First-principles data

formula, symmetry, theory, result
Ra₂AsI, "R3̄m, #166", r2SCAN meta-GGA, "unit cell volume (hexagonal axes, Z = 3) 554.2 Å³"
Pt₃Te₂Se₄, "C2/m, #12", PBE+D3(BJ), unit cell volume 385.6 Å³; number of atoms in the cell 18; volume per atom 21.42 Å³